According to r2SCAN+rVV10, Cs2Li2BaI6 (#12) has a field gradient Vzz (Cs) of -2.54 ×10²¹ V/m², a field gradient's asymmetry (Cs) of 0.45, a quadrupole coupling size (Cs) of 0.210 MHz, a highest NQR line (Cs) of 0.044 MHz, a field gradient Vzz (Li) of 0.21 ×10²¹ V/m² and a field gradient's asymmetry (Li) of 0.09.